Calculated properties

r2SCAN run on AlRhSc4 (space group F-43m) finished: reflectivity for light of wavelength 450 nm = 50 %, reflectivity for light of wavelength 550 nm = 57 %, reflectivity for light of wavelength 633 nm = 53 %, reflectivity for light of wavelength 650 nm = 52 %